{"formula": "Mg2TiSnO6", "sg": "R3", "xc": "PET-OMAD-S (machine-learned potential)", "unit-cell volume (hexagonal axes) [Å³]": 323.5, "number of atoms in the cell": 30}